Calculated properties

Br2 Ge1 Nd2 (P$\bar{3}$m1), (0001) face by r2SCAN+rVV10 → surface formation energy 0.1 J/m2
LaZrSb2 (R-3m) by r2SCAN+rVV10 → unscreened Drude plasma frequency ħω_p 3.73 eV, minimum unscreened plasma energy over polarizations 3.64 eV, lowest volume plasmon energy E$_{p}$ 14.96 eV, total solar absorptance of an opaque surface 56 %, T$_{vis}$ of a 10 nm film 34 %, hyperbolic spectral bandwidth Δ(ħω) 0.00 eV
AgPt2F11 (I4/mcm) by r2SCAN (remark: has imaginary modes; may be too low, without LO-TO splitting) → highest phonon frequency ω$_{max}$ 685 cm⁻¹
Ag1 Al3 Ge2 Y3 (P$\bar{6}$2m) by PBEsol → bulk modulus B 88 GPa
amorphous aluminum hafnium silicon oxide (Al$_{0.71}$Hf$_{0.18}$Si$_{0.11}$O$_{1.645}$) by r2SCAN+rVV10 (remark: a learned potential made the glass) → mass per unit volume 4.473 g cm⁻³, Young's modulus of elasticity 149.385 GPa, average cation coordination 4.860, avg. bond length 1.861 Å, formation energy per atom (E$_{form}$) -3.292 eV/atom
N4 O1 Ti8 (P$\bar{4}$m2) by r2SCAN → Drude plasma frequency 2.9 eV, root mean square electron velocity on the Fermi surface 0.25 ×10⁶ m/s, N_↑(E$_{F}$) + N_↓(E$_{F}$) 0.60 per eV per atom, λ$_{e}$-ph 0.68, transport electron-phonon coupling constant 0.71, energy below which phonons contribute 50% of the transport coupling constant λ$_{tr}$ 26 meV
Pd2HfSb (P63/mmc) by r2SCAN → closest Pd–Sb contact distance 2.69 Å, closest Pd–Hf contact distance 2.89 Å
potassium antimony hexafluoride (Ia$\bar{3}$) by r2SCAN → computed minimum vertical band gap in the presence of SOC 6.38 eV
KNaGa2Si2 (P4mm) by r2SCAN → crystal density 3.049 g cm⁻³, mean nearest-neighbour (NN) spacing 2.785 Å, lattice constant a 4.181 Å, lattice parameter c 8.031 Å, average of the 4 shortest interatomic distances from the Ga site 2.584 Å
As1 Cd1 Ga1 S1 (R3m) by PBEsol → average electron effective mass 0.04 m_0
Ba4 Bi3 Na1 O1 (I4/mcm) by r2SCAN+rVV10 → average volume of sodium atoms by Bader partitioning 12.3 Å^3, average volume of barium atoms by Bader partitioning 30.3 Å^3, average volume of bismuth atoms by Bader partitioning 57.3 Å^3, average volume of oxygen atoms by Bader partitioning 19.2 Å^3
Br4 Cl2 Rb2 Tc1 (I4/mmm) by r2SCAN+rVV10 → electric field gradient (EFG) V$_{zz}$ at rubidium nuclei -0.44 ×10²¹ V/m², asymmetry parameter of the electric field gradient at Rb 0.03, Rb NQCC (absolute value) 1.41 MHz, highest-frequency Rb NQR line 0.704 MHz, electric field gradient (EFG) V$_{zz}$ at technetium nuclei -3.05 ×10²¹ V/m², asymmetry parameter of the electric field gradient at Tc 0.01